| Formula | Symmetry | System | Theory | Remark | Result |
|---|---|---|---|---|---|
| Zn<sub>2</sub>Cd<sub>2</sub>SeTe<sub>3</sub> | Amm2, orthorhombic | - | r2SCAN | - | hole eff. mass (directional harmonic avg.) 0.216 mₑ; total-energy difference E − E(ordered Fmm2) 7.457 meV per atom |
| BaNa<sub>2</sub>SiS<sub>4</sub> | I-42m, tetragonal | - | vdW-DF-C09 | - | hole eff. mass (directional harmonic avg.) 1.224 mₑ |
| C<sub>17</sub>H<sub>22</sub>B<sub>10</sub> | P-1, triclinic | P = 1.5 GPa | AK13 | doubtful | hole eff. mass (directional harmonic avg.) 5.447 mₑ |
| PtNiBa<sub>2</sub>O<sub>6</sub> | P3m1, trigonal | - | LDA+U | doubtful | hole eff. mass (directional harmonic avg.) 2.137 mₑ |
| In<sub>6</sub>Se<sub>5</sub>S | P3m1, trigonal | - | r2SCAN+D3(BJ) | - | hole eff. mass (directional harmonic avg.) 0.235 mₑ; shear modulus (VRH average) 15.43 GPa; E<sub>VRH</sub> 38.98 GPa; elastic constant C<sub>11</sub> 72.47 GPa; elastic constant C<sub>12</sub> 23.72 GPa |
| HgLi<sub>2</sub>SiSe<sub>3</sub>Te | Cm, monoclinic | - | HSE06 | - | hole eff. mass (directional harmonic avg.) 0.934 mₑ |
| NbK<sub>2</sub>FrO<sub>4</sub> | I-42m, tetragonal | - | SCAN+rVV10 | - | hole eff. mass (directional harmonic avg.) 3.034 mₑ |
| Al<sub>2</sub>InNP<sub>2</sub> | I-4m2, tetragonal | - | PBEsol | - | hole eff. mass (directional harmonic avg.) 0.181 mₑ; shear modulus (VRH average) 44.04 GPa; E<sub>VRH</sub> 114.9 GPa; elastic constant C<sub>11</sub> 177.1 GPa; elastic constant C<sub>12</sub> 68.28 GPa |